Simulation summary

r2SCAN+rVV10 run on AgCd2InS4 [Cmmm] finished: net magnetic moment per f.u. = 0.00 μ_B
r2SCAN+rVV10 run on CaMgBiI [R-3m] finished: net magnetic moment per f.u. = 0.00 μ_B
HSE run on MgV4O5 [I4/m] finished: net magnetic moment per f.u. = 0.00 μ_B
GGA-PBEsol run on DyPd2Sn [Fm-3m] (remark: other calculations of this phase find no net moment) finished: net magnetic moment per f.u. = 4.81 μ_B
GGA-PBEsol run on orthorhombic LiVPO5 (remark: other calculations of this phase find no net moment) finished: net magnetic moment per f.u. = 1.00 μ_B
GGA-PBEsol run on NdZnAsO [P4/nmm] (remark: other calculations of this phase find no net moment) finished: net magnetic moment per f.u. = 3.0 μ_B
r2SCAN+U run on MgVO3 [P-1] finished: net magnetic moment per f.u. = 0.00 μ_B
r²SCAN run on Li8TlBi2InO12 [P2] finished: net magnetic moment per f.u. = 0.00 μ_B
GGA-PBEsol run on triphosphorus pentanitride [P2_1/c] finished: net magnetic moment per f.u. = 0.00 μ_B
HSE run on Ag2BeSiTe4 [I-4] finished: net magnetic moment per f.u. = 0.00 μ_B
r²SCAN run on AlMo(PO4)3 [R-3] finished: net magnetic moment per f.u. = 0.00 μ_B
r²SCAN run on Sr2La2Cu2CoO10 [I4/mmm] (remark: the magnetic order is undecided) finished: net magnetic moment per f.u. = 2.26 μ_B
r²SCAN run on Ag24Mg7VF48 [P-1] finished: net magnetic moment per f.u. = 7.00 μ_B
r2SCAN+U run on Ba24Co7O36(CO4) [P-4m2] finished: net magnetic moment per f.u. = 5.00 μ_B
HISS run on Sr4CoCuAg2N2 [I4/mmm] (remark: another spin order may be lower) finished: net magnetic moment per f.u. = 1.69 μ_B
PBE+U run on AgCdNiF6 [P-31c] (remark: another spin order may be lower) finished: net magnetic moment per f.u. = 3.00 μ_B
HSE run on La2CrMoO8 [C2] (remark: doubtful; another spin order may be lower) finished: net magnetic moment per f.u. = 2.00 μ_B
PBE+D3 run on MAX-phase V2GeC finished: net magnetic moment per f.u. = 0.00 μ_B
GGA-PBE run on CsTa2CP2 [P4/mmm] finished: net magnetic moment per f.u. = 0.00 μ_B
r²SCAN run on YPd2Si2 [I4/mmm] finished: net magnetic moment per f.u. = 0.00 μ_B
LDA run on CdCl2-type cobalt chloride [R-3m] (remark: other calculations of this phase find no net moment) finished: net magnetic moment per f.u. = 3.0 μ_B
r²SCAN run on Zr2Al2C3 [R-3m] finished: net magnetic moment per f.u. = 0.00 μ_B
HSE run on HfMoW2O10 [Cm] (remark: another spin order may be lower) finished: net magnetic moment per f.u. = 1.77 μ_B
r²SCAN run on Y2Ir2Ge3As [Immm] finished: net magnetic moment per f.u. = 0.00 μ_B